Calculated properties

Sc2RuAu (Fm-3m, #225), (111) surface plane | r2SCAN meta-GGA | surface energy: 1.55 J m⁻²
Ti3AlN (Pm-3m), (111) surface, ending in half a plane of N over Ti3Al | r2SCAN meta-GGA | surface energy: 2.29 J m⁻²
KCuNpS3 (Cmcm, #63), (010) surface plane, K-terminated, with 2 S beneath | r2SCAN meta-GGA | surface energy: 0.44 J m⁻²
MnFe3 (Pm-3m, #221), (111) surface plane | r2SCAN meta-GGA | surface energy: 2.31 J m⁻²
Ga3AlP4 (P-43m, #215), (210) surface plane, terminated by half a plane of GaAl, with 2 P beneath | r2SCAN meta-GGA | surface energy: 1.27 J m⁻²
GaSiPN4 (I212121, #24), (121) surface plane | r2SCAN meta-GGA (remark: may be polar) | surface energy: 2.51 J m⁻²
TlSnPS4 (Pna21, #33), (010) surface plane, terminated by Tl (out of TlPS), with S, S, PS (out of TlPS), Sn, S, S, Sn, TlPS, S, S, S, S, TlPS and Sn beneath | r²SCAN+rVV10 | surface energy: 0.28 J m⁻²
Ba3Cd2Sc2P2O5 (I4/mmm, #139), (103) surface plane | r2SCAN meta-GGA | surface energy: 0.85 J m⁻²
Ca5Sm2Rh (Cmcm, #63), (061) surface plane | DFT (PBEsol) | surface energy: 0.64 J m⁻²
SrMg3SnN4 (Cm), (010) surface, 6.9 Å film | r²SCAN+rVV10 (remark: doubtful: it includes the strain energy of another functional's geometry) | surface energy: 1.74 J m⁻²
C5H10N7NaO2 (P-1, #2), (101) surface plane, terminated by H (out of NaH), with O (out of H2O), 2 H (out of H2O), N, CN, Na (out of NaH) and N beneath | r²SCAN+rVV10 | surface energy: 0.24 J m⁻²
MnNi5 (Cmmm), (010) surface, 5.2 Å film | SevenNet-l3i5 (machine-learned potential) | surface energy: 1.99 J m⁻²
Ag3Al (Pmmn, #59), (102) surface plane | r2SCAN meta-GGA | surface energy: 1.01 J m⁻²
Pt4AuSn (P21/m, #11), (001) surface plane, t_film = 13.8 Å | r2SCAN meta-GGA | surface energy: 1.09 J m⁻²
ScHfIrCo (F-43m, #216), (110) surface plane, t_film = 4.5 Å | r2SCAN meta-GGA | surface energy: 1.96 J m⁻²
Ca2Pb2ZrTi3O12 (P1, #1), (-111) surface plane | r2SCAN meta-GGA | surface energy: 1.07 J m⁻²